Computed values

trigonal BiMgO6Te (#163), conduction electrons by HSE06 + spin-orbit coupling => Seebeck coefficient at 600 K (doping 1e+18 per cm³) 5 μV/K, Seebeck coefficient at 600 K (doping 1e+19 per cm³) 5 μV/K, Seebeck coefficient at 600 K (doping 1e+20 per cm³) 4 μV/K, Seebeck coefficient at 600 K (doping 1e+21 per cm³) -10 μV/K